{"compound": "MgCdS2", "space_group": "P3m1", "method": "DFT-r2SCAN", "wavenumber of the most intense Raman band [cm⁻¹]": 65, "area fraction of the most intense Raman line in per cent": 68, "Raman scattering efficiency of the most intense mode [×10⁻⁹ per cm per sr]": 170, "differential Raman cross section per unit volume summed over all lines [×10⁻⁹ per cm per sr]": 250, "average electronic dielectric constant": 4.50}
{"compound": "La₂SiO₅", "space_group": "C2/c, #15", "method": "DFT-r2SCAN", "wavenumber of the most intense Raman band [cm⁻¹]": 329, "area fraction of the most intense Raman line in per cent": 9, "Raman scattering efficiency of the most intense mode [×10⁻⁹ per cm per sr]": 35, "differential Raman cross section per unit volume summed over all lines [×10⁻⁹ per cm per sr]": 380, "average electronic dielectric constant": 3.48}